- Cu$_{2}$MnTi$_{3}$Se$_{8}$ [R$\bar{3}$m]: r2SCAN + spin-orbit coupling magnetic anisotropy energy -0.28 meV per magnetic atom, spin magnetisation 0.20 T